At the HSE06 level, tetragonal KAlSe2 in I4/mcm, no. 140 shows a unit cell volume (Z = 4) of 424.3 Å³ and a volume per atom of 26.52 Å³. At the r2SCAN level, monoclinic Fe3Pd8 in C2/m, no. 12 shows a unit cell volume (22 atoms) of 315.9 Å³ and a volume per atom of 14.36 Å³. According to PBE, cubic Co3Ir in Pm-3m, no. 221 (remark: doubtful) has a unit cell volume of 47.94 Å³, a number of atoms in the cell of 4 and a volume per atom of 11.99 Å³. According to PBEsol, Sr2SeTe in R-3m has a unit cell volume (hexagonal axes, 12 atoms) of 393.3 Å³. According to PBEsol, orthorhombic Pd2Cd5Au in Cmmm, no. 65 has a unit cell volume (16 atoms) of 282.2 Å³. According to LDA, elemental silicon-V has a unit cell volume (1 atom) of 14.59 Å³ and a volume per atom of 14.59 Å³. According to r2SCAN+rVV10, orthorhombic CsAgMg2Te3 in Ama2, no. 40 has a unit cell volume of 994.3 Å³, a number of formula units Z of 4 and a volume per atom of 35.51 Å³. According to rVV10, tetragonal PtCuAl2 in I4/mmm, no. 139 has a unit cell volume of 114.4 Å³ and a number of atoms in the cell of 8.